First-principles data

ScRuPtAl [F-43m] was studied in r2SCAN, where its energy above hull equals 10 meV/atom, its cohesive energy equals 5.93 eV/atom, its states at Fermi level equals 0.08 per eV per atom, its unenhanced Sommerfeld coefficient equals 0.76 mJ/(mol K²), its density equals 10.13 g/cm³ and its formation energy with spin-orbit coupling equals -1.023 eV/atom.

Zr3MnRh2 [P4/mmm] was studied in r2SCAN, where its energy above hull equals 59 meV/atom, its cohesive energy equals 5.76 eV/atom, its states at Fermi level equals 0.72 per eV per atom, its unenhanced Sommerfeld coefficient equals 10.14 mJ/(mol K²) and its density equals 8.22 g/cm³.

Within r2SCAN, marcasite-type RuN₂ is found to have an energy above hull of 270 meV/atom, a cohesive energy of 5.03 eV/atom, a states at Fermi level of 0.34 per eV per atom, an unenhanced Sommerfeld coefficient of 2.40 mJ/(mol K²) and a density of 7.96 g/cm³.

TiMo₃ [P4/mmm] was studied in PBEsol, where its lowest optical phonon at the zone centre (negative if imaginary) equals 187.2 cm⁻¹, its mean linear thermal expansion coefficient at 300 K equals 6.009 10⁻⁶/K, its thermal expansion coefficient across the c axis at 300 K equals 6.060 10⁻⁶/K, its thermal expansion coefficient along the c axis at 300 K equals 5.908 10⁻⁶/K, its mean Grüneisen parameter at 300 K equals 1.673 and its heat capacity at constant pressure at 300 K equals 94.92 J/(mol K).

Na₄MnNp₃Se₈ [R-3m] was studied in r2SCAN+rVV10, where its cohesive energy equals 4.33 eV/atom, its states at Fermi level equals 0.17 per eV per atom, its unenhanced Sommerfeld coefficient equals 6.6 mJ/(mol K²), its density equals 6.12 g/cm³ and its formation energy with spin-orbit coupling equals -1.548 eV/atom.

Within r2SCAN+rVV10, amorphous In50Sn50 oxide (remark: a learned potential made the glass) is found to have a vibrational entropy at 300 K of 2.53 k_B per atom and a zero-point energy of 64.7 meV/atom.

Within r2SCAN, LaSc₂Mg₃ [P4/mmm] is found to have an energy above hull of 49 meV/atom, a cohesive energy of 2.91 eV/atom, a states at Fermi level of 0.87 per eV per atom, an unenhanced Sommerfeld coefficient of 12.36 mJ/(mol K²) and a density of 3.23 g/cm³.

FeTi₅N₆ [C2/m] was studied in r2SCAN, where its energy above hull equals 34 meV/atom, its cohesive energy equals 6.37 eV/atom, its states at Fermi level equals 0.39 per eV per atom, its unenhanced Sommerfeld coefficient equals 10.9 mJ/(mol K²) and its density equals 5.54 g/cm³.